Calculated properties

When BaCoIrAs2 (I-4m2) is calculated with r²SCAN, the log moment slope with log volume is 1.43 and the hydrostatic bulk modulus is 76.1 GPa.
When Al8Fe4Sr (I4/mmm) is calculated with r²SCAN, the log moment slope with log volume is 1.45 and the hydrostatic bulk modulus is 94.7 GPa.
When PdRu3Ti4 (Pmmm) is calculated with r²SCAN, the log moment slope with log volume is 10.7 and the hydrostatic bulk modulus is 210 GPa.
We ran r²SCAN on Al6Fe6Nb (Immm) and found that its log moment slope with log volume is 2.48.
When Ga2MgBa5 (I4/mcm) is calculated with r²SCAN, the log moment slope with log volume is 0.33 and the hydrostatic bulk modulus is 16.0 GPa.
We ran r²SCAN on ScWFe (Imma) and found that its log moment slope with log volume is 2.07 and its hydrostatic bulk modulus is 139 GPa.
When NiNbSrAs2 (I-4m2) is calculated with r²SCAN, the log moment slope with log volume is 7.63 and the hydrostatic bulk modulus is 72.8 GPa.
We ran r²SCAN on NiAg2GeS4 (P1) and found that its log moment slope with log volume is 0.21 and its hydrostatic bulk modulus is 64.1 GPa.
We ran r²SCAN on GdSi2 (I41/amd) and found that its log moment slope with log volume is 0.02 and its hydrostatic bulk modulus is 87.5 GPa.
We ran r²SCAN on Al2Ir2CoFeV2 (P-4m2) and found that its log moment slope with log volume is 1.44 and its hydrostatic bulk modulus is 213 GPa.
When Pt13Fe3 (Amm2) is calculated with r²SCAN, the log moment slope with log volume is 0.43 and the hydrostatic bulk modulus is 244 GPa.
We ran r²SCAN on SrNi2GeN (Cmcm) and found that its log moment slope with log volume is 2.26 and its hydrostatic bulk modulus is 111 GPa.
We ran r²SCAN on Sc6Zr2Ag (P-62m) and found that its log moment slope with log volume is 3.60 and its hydrostatic bulk modulus is 67.7 GPa.
When CePdGa6 (P4/mmm) is calculated with r²SCAN, the log moment slope with log volume is 0.42 and the hydrostatic bulk modulus is 87.3 GPa.
We ran r²SCAN on GaCo2Tm6 (Immm) (remark: 4f moments left out) and found that its log moment slope with log volume is 9.82 and its hydrostatic bulk modulus is 62.8 GPa.
When TiRuRh6 (P4/mmm) is calculated with r²SCAN, the log moment slope with log volume is 2.82 and the hydrostatic bulk modulus is 266 GPa.
When CoNi4Rh4 (I4/mmm) is calculated with r²SCAN, the log moment slope with log volume is 1.55 and the hydrostatic bulk modulus is 224 GPa.
We ran r²SCAN on La10Sn3Te3 (P-62m) and found that its log moment slope with log volume is 1.13 and its hydrostatic bulk modulus is 52.9 GPa.
When CrRh2Zn (Fm-3m) is calculated with r²SCAN, the log moment slope with log volume is 1.34 and the hydrostatic bulk modulus is 198 GPa.
When Ca2GaBiSb (Pmmn) is calculated with r2SCAN+rVV10, the log moment slope with log volume is -0.02 and the hydrostatic bulk modulus is 42.0 GPa.
We ran r²SCAN on Sn2CuMn2 (Pmma) and found that its log moment slope with log volume is 0.90 and its hydrostatic bulk modulus is 75.1 GPa.
When Co3Pd (P-6m2) is calculated with r²SCAN, the log moment slope with log volume is 0.47 and the hydrostatic bulk modulus is 202 GPa.
When Ta6MnC3S6 (C2/m) is calculated with r²SCAN, the log moment slope with log volume is 0.17 and the hydrostatic bulk modulus is 98.1 GPa.
When Sc2MnFeSi2C (Cm) is calculated with r²SCAN, the log moment slope with log volume is 2.59 and the hydrostatic bulk modulus is 123 GPa.